Calculated properties

When AuCu I is calculated with PET-OMat-S (machine-learned potential), the cell volume (Z = 1) is 29.77 Å³ and the volume per atom is 14.88 Å³.
When Li3PS4 (lithium thiophosphate) [I41, No. 80] is calculated with r2SCAN meta-GGA, the cell volume is 643.5 Å³ and the number of formula units Z is 4.
When Na2MnO3 [C2/m] is calculated with r2SCAN+U, the cell volume (24 atoms) is 247.4 Å³ and the volume per atom is 10.31 Å³.
When BiCdSe2I [C2/m, No. 12] is calculated with vdW-DF3-opt2, the cell volume is 582.8 Å³ and the number of formula units Z is 4.
We ran PET-OMat-S (machine-learned potential) on Ba4Ir2Pt2C3N [Fmmm, No. 69] and found that its cell volume (48 atoms) is 1071 Å³ and its volume per atom is 22.30 Å³.
When BNbC2 [P3m1, No. 156] is calculated with r2SCAN meta-GGA, the cell volume (8 atoms) is 82.62 Å³.
When Ca2TiSnO6 [Pmm2, No. 25] is calculated with DFT (PBEsol), the cell volume is 125.4 Å³ and the number of atoms in the cell is 10.
When rock-salt sodium bromide is calculated with PET-OMATPES (a learned potential that was trained on r2SCAN), at its own relaxed structure and not DFT's, the cell volume is 207.7 Å³ and the number of atoms in the cell is 8.
We ran r2SCAN+rVV10 on Mg2Al2S5 [P-3m1, No. 164] and found that its cell volume (Z = 1) is 177.8 Å³.
We ran HSE06 hybrid DFT on BaGe2 (barium digermanide) [P4332, No. 212] and found that its cell volume is 334.3 Å³, its number of atoms in the cell is 12 and its volume per atom is 27.86 Å³.
We ran HSE06 hybrid DFT on ordered Zn0.4Cd0.6S0.6Se0.4 [Imm2, No. 44] and found that its cell volume (20 atoms) is 488.7 Å³ and its volume per atom is 24.44 Å³.
We ran DFT (PBEsol) on PdNiGe2 [P21/m, No. 11] and found that its cell volume is 116.1 Å³ and its number of atoms in the cell is 8.